According to r2SCAN+U+rVV10, C5H12MnN2O9 (P-1) has a shear modulus of 9.7 GPa, a Young's modulus of 25.7 GPa, a Poisson ratio of 0.33, a density of 1.87 g/cm³, a hydrostatic bulk modulus of 19.4 GPa and a universal anisotropy index of 6.7. According to PBEsol, L21 Fe2TiSi has a shear modulus of 159 GPa and a Young's modulus of 393 GPa. At the r2SCAN level, the Pt-Ag-In compound Pt2AgIn2 (P4/mbm) shows a shear modulus of 34.1 GPa, a Young's modulus of 94.4 GPa, a Poisson ratio of 0.38, a density of 13 g/cm³, a hydrostatic bulk modulus of 134 GPa and a universal anisotropy index of 2.5. At the r2SCAN level, the Mn-Cu-Ga compound MnCuGa (P6_3/mmc) shows a shear modulus of 67 GPa and a Young's modulus of 169 GPa. According to r2SCAN, RbPdF3 (Pm-3m) has a shear modulus of 30.3 GPa, a Young's modulus of 80.2 GPa, a Poisson ratio of 0.32, a density of 5.20 g/cm³, a hydrostatic bulk modulus of 75.1 GPa and a universal anisotropy index of 1.7. Experimentally, it has a density of 5.16 g/cm³ (cubic perovskite, single crystal, pycnometry). At the r2SCAN level, silver copper fluoride (AgCu2F8) (P2_1/c) shows a shear modulus of 13.4 GPa, a Young's modulus of 35.2 GPa, a Poisson ratio of 0.31, a density of 4.70 g/cm³, a hydrostatic bulk modulus of 29.7 GPa and a universal anisotropy index of 2.1. According to r2SCAN, YAuZn2 (Cmcm) has a shear modulus of 32.0 GPa, a Young's modulus of 86.4 GPa, a Poisson ratio of 0.35, a density of 9.22 g/cm³, a hydrostatic bulk modulus of 94.4 GPa and a universal anisotropy index of 0.99. At the r2SCAN+U+rVV10 level, CH2CoO3 (R-3) shows a shear modulus of 16.3 GPa, a Young's modulus of 39.6 GPa, a Poisson ratio of 0.22, a density of 2.70 g/cm³, a hydrostatic bulk modulus of 23.0 GPa and a universal anisotropy index of 0.28.